Simulation summary

Formula; Symmetry; Method; Result
As3P; Pmm2; r2SCAN; "N_4s(EF) of As in states/(eV·As atom) 0.012; N_4p(EF) of As in states/(eV·As atom) 0.050; N_3p(EF) of P in states/(eV·P atom) 0.045"
Ga4Cu4Zr3; Immm; r2SCAN; "N_4d(EF) of Zr in states/(eV·Zr atom) 0.59; N_3d(EF) of Cu in states/(eV·Cu atom) 0.11; N_4s(EF) of Ga in states/(eV·Ga atom) 0.014; N_4p(EF) of Ga in states/(eV·Ga atom) 0.23"
PtBa2S3; Immm; r2SCAN+rVV10; "N_5d(EF) of Ba in states/(eV·Ba atom) 0.060; N_5d(EF) of Pt in states/(eV·Pt atom) 0.93; N_3p(EF) of S in states/(eV·S atom) 0.29"
Pt2Pd4La3Si6; P4mm; r2SCAN; "N_5d(EF) of La in states/(eV·La atom) 0.72; N_4f(EF) of La in states/(eV·La atom) 0.086; N_4d(EF) of Pd in states/(eV·Pd atom) 0.31; N_5d(EF) of Pt in states/(eV·Pt atom) 0.18; N_3p(EF) of Si in states/(eV·Si atom) 0.44"
ZnNiNb; P63/mmc; r2SCAN; "N_4d(EF) of Nb in states/(eV·Nb atom) 0.58; N_3d(EF) of Ni in states/(eV·Ni atom) 0.25; N_3d(EF) of Zn in states/(eV·Zn atom) 0.011"
Cr4MoTi; F-43m; r2SCAN; "N_3d(EF) of Ti in states/(eV·Ti atom) 0.92; N_4d(EF) of Mo in states/(eV·Mo atom) 0.77; N_3d(EF) of Cr in states/(eV·Cr atom) 0.93"
HgCs2TeBr6; Fm-3m; r2SCAN+rVV10; "N_5d(EF) of Hg in states/(eV·Hg atom) 0.001; N_5s(EF) of Te in states/(eV·Te atom) 0.00; N_5p(EF) of Te in states/(eV·Te atom) 0.17; N_4p(EF) of Br in states/(eV·Br atom) 0.018"
Bi2Au9Ba; R-3m; r2SCAN; "N_5d(EF) of Ba in states/(eV·Ba atom) 0.46; N_5d(EF) of Au in states/(eV·Au atom) 0.078; N_6s(EF) of Bi in states/(eV·Bi atom) 0.029; N_6p(EF) of Bi in states/(eV·Bi atom) 0.60"